Q: What does r2SCAN with HSE06 band edges give for the I_C defect in C (Fd-3m)?
A: The unpaired electron count at charge +3 is 0.00, the unpaired electron count at charge +2 is 1, the unpaired electron count at charge +1 is 0.00 and the unpaired electron count at charge 0 is 1.

Q: What does r2SCAN+rVV10 with HSE06 band edges give for the Ta_Bi defect in BiSbTe3 (P2/m) (remark: further charges may be stable)?
A: The unpaired electron count at charge +2 is 0.00, the unpaired electron count at charge +1 is 1 and the unpaired electron count at charge 0 is 2.

Q: What does r2SCAN+rVV10 with HSE06 band edges give for the H_i defect in sulvanite-type Cu3TaTe4?
A: The unpaired electron count at charge +1 is 0.00, the unpaired electron count at charge 0 is 1 and the unpaired electron count at charge -1 is 0.00.

Q: What does r2SCAN with HSE06 band edges give for interstitial O in BaSn(PO4)2 (C2/m)?
A: The unpaired electron count at charge +1 is 1, the unpaired electron count at charge 0 is 0.00, the unpaired electron count at charge -1 is 1 and the unpaired electron count at charge -2 is 0.00.

Task: estimate the r2SCAN with HSE06 band edges result for the B_Si defect in 10H-CSi (P3m1) (Wyckoff position 1b at (1/3, 2/3, 0.1)).
Answer: unpaired electron count at charge 0 1 and unpaired electron count at charge -1 0.00

Q: What does r2SCAN with HSE06 band edges give for Sr vacancy in SrMgP3O2N5 (P21/c)?
A: The unpaired electron count at charge -1 is 1 and the unpaired electron count at charge -2 is 0.00.

Task: estimate the r2SCAN with HSE06 band edges result for Ti on Nb's site in Ba2Nb2O7 (Cmc21) (site 4a at 0 0.44 0.99) (remark: further charges may be stable).
Answer: unpaired electron count at charge +2 1 and unpaired electron count at charge -1 0.00

Q: What does r2SCAN with HSE06 band edges give for the Ga_Ti defect in β-Al2O5Ti (remark: further charges may be stable)?
A: The unpaired electron count at charge +1 is 0.00, the unpaired electron count at charge 0 is 1 and the unpaired electron count at charge -1 is 0.00.

Q: What does r2SCAN with HSE06 band edges give for the N_O defect in ordered Hf0.875Zr0.125O2 (P-1) (2i position, fractional coordinates 0.39, 0.85, 0.98) (remark: further charges may be stable)?
A: The unpaired electron count at charge +3 is 0.00, the unpaired electron count at charge +2 is 1, the unpaired electron count at charge +1 is 0.00, the unpaired electron count at charge 0 is 1 and the unpaired electron count at charge -1 is 0.00.

Task: estimate the r2SCAN+rVV10 with HSE06 band edges result for the V_Si defect in Ag2CdSSe3Si (Cm).
Answer: unpaired electron count at charge +2 0.00, unpaired electron count at charge +1 1, unpaired electron count at charge 0 0.00, unpaired electron count at charge -1 1 and unpaired electron count at charge -2 0.00

Q: What does r2SCAN with HSE06 band edges give for the C_P defect in Al2Ca3P4 (C2/c) (8f site, fractional coordinates 0.16, 0.09, 0.94)?
A: The unpaired electron count at charge 0 is 1 and the unpaired electron count at charge -1 is 0.00.

Q: What does r2SCAN with HSE06 band edges give for the W_i defect in ordered PbZr0.5Ti0.5O3 (R3m) (remark: further charges may be stable)?
A: The unpaired electron count at charge +6 is 0.00, the unpaired electron count at charge +3 is 1, the unpaired electron count at charge +2 is 4, the unpaired electron count at charge 0 is 2, the unpaired electron count at charge -1 is 1 and the unpaired electron count at charge -2 is 0.00.

Task: estimate the r2SCAN+rVV10 with HSE06 band edges result for Se on In's site in In2TeSe4 (I4/m) (remark: further charges may be stable).
Answer: unpaired electron count at charge +1 0.00, unpaired electron count at charge 0 1 and unpaired electron count at charge -1 0.00

Q: What does r2SCAN+rVV10 with HSE06 band edges give for the As_Se defect in 1T-Se2Zr?
A: The unpaired electron count at charge +3 is 0.00, the unpaired electron count at charge +2 is 1, the unpaired electron count at charge +1 is 0.00 and the unpaired electron count at charge -1 is 0.00.

Q: What does r2SCAN with HSE06 band edges give for the Mg_Sn defect in Mg6O8Sn (Fm-3m) (remark: further charges may be stable; The perfect crystal gains by a distortion that a defect or a carrier set off in another calculation, so it is probably unstable at 0 K, and these numbers are for the undistorted form)?
A: The unpaired electron count at charge -1 is 1 and the unpaired electron count at charge -2 is 0.00.

Task: estimate the r2SCAN with HSE06 band edges result for the V_F defect in F6SnSr (Fm-3m).
Answer: unpaired electron count at charge +1 0.00, unpaired electron count at charge 0 1 and unpaired electron count at charge -1 0.00

Task: estimate the r2SCAN with HSE06 band edges result for the Ni_Sn defect in BiO6SbSn (P312) (remark: further charges may be stable).
Answer: unpaired electron count at charge 0 0.00, unpaired electron count at charge -1 1 and unpaired electron count at charge -2 2

Q: What does r2SCAN with HSE06 band edges give for the Ti_Ta defect in titanite-type AlCaO5Ta?
A: The unpaired electron count at charge +2 is 1, the unpaired electron count at charge +1 is 0.00, the unpaired electron count at charge -1 is 0.00 and the unpaired electron count at charge -2 is 1.

Task: estimate the r2SCAN+rVV10 with HSE06 band edges result for F vacancy in WOF4 (I4).
Answer: unpaired electron count at charge +1 0.00 and unpaired electron count at charge 0 1

Task: estimate the r2SCAN with HSE06 band edges result for the Al_i defect in ordered Ga0.25Al0.75As (P-43m) (remark: further charges may be stable).
Answer: unpaired electron count at charge +3 0.00, unpaired electron count at charge +2 1 and unpaired electron count at charge +1 0.00

Task: estimate the r2SCAN with HSE06 band edges result for N on O's site in InGeO3 (P-31m) (remark: further charges may be stable).
Answer: unpaired electron count at charge 0 1 and unpaired electron count at charge -1 0.00

Task: estimate the r2SCAN with HSE06 band edges result for V on Zn's site in CdZnGe2P4 (I-4) (remark: further charges may be stable).
Answer: unpaired electron count at charge +1 2 and unpaired electron count at charge 0 3

Q: What does r2SCAN with HSE06 band edges give for Ge on B's site in calcite-type InBO3 (R-3c)?
A: The unpaired electron count at charge +1 is 0.00, the unpaired electron count at charge 0 is 1 and the unpaired electron count at charge -1 is 0.00.

Task: estimate the r2SCAN with HSE06 band edges result for the F_O defect in LiNbO2 (R3m) (Wyckoff position 3a (0, 0, 0.42)) (remark: further charges may be stable).
Answer: unpaired electron count at charge +1 0.00, unpaired electron count at charge 0 1 and unpaired electron count at charge -1 0.00

Task: estimate the r2SCAN with HSE06 band edges result for Rh on Hg's site in HgRh2Se4 (Fd-3m).
Answer: unpaired electron count at charge +2 1

Q: What does r2SCAN+rVV10 with HSE06 band edges give for Fe on Hf's site in HfS2 (R-3m)?
A: The unpaired electron count at charge +1 is 3, the unpaired electron count at charge 0 is 2, the unpaired electron count at charge -1 is 5 and the unpaired electron count at charge -2 is 4.

Q: What does r2SCAN with HSE06 band edges give for the Zr_Sc defect in LiO2Sc (I4_1/amd) (remark: further charges may be stable)?
A: The unpaired electron count at charge +1 is 0.00, the unpaired electron count at charge 0 is 1, the unpaired electron count at charge -1 is 0.00 and the unpaired electron count at charge -2 is 1.

Task: estimate the r2SCAN with HSE06 band edges result for N on O's site in BaHf(PO4)2 (C2/m) (site 8j at 0.03 0.26 0.31).
Answer: unpaired electron count at charge +1 2, unpaired electron count at charge 0 1 and unpaired electron count at charge -1 0.00

Q: What does r2SCAN with HSE06 band edges give for the La_Sb defect in LaO9Sb3 (Cmcm) (Wyckoff position 4a (0, 0, 0)) (remark: further charges may be stable)?
A: The unpaired electron count at charge -1 is 1 and the unpaired electron count at charge -2 is 0.00.

Task: estimate the r2SCAN+rVV10 with HSE06 band edges result for the F_S defect in GeInS3 (P-31m).
Answer: unpaired electron count at charge +1 0.00, unpaired electron count at charge 0 1 and unpaired electron count at charge -1 0.00

Task: estimate the r2SCAN with HSE06 band edges result for a vanadium interstitial in brannerite-type O6V2Zn (C2/m) (remark: further charges may be stable).
Answer: unpaired electron count at charge +5 0.00, unpaired electron count at charge +4 1, unpaired electron count at charge +3 2, unpaired electron count at charge +2 3 and unpaired electron count at charge +1 2

Task: estimate the r2SCAN with HSE06 band edges result for the V_O defect in Ca4Nb2O9 (P2_1/c) (reduced coordinates (0.48, 0.21, 0.22), position 4e) (remark: further charges may be stable).
Answer: unpaired electron count at charge +2 0.00, unpaired electron count at charge +1 1 and unpaired electron count at charge 0 0.00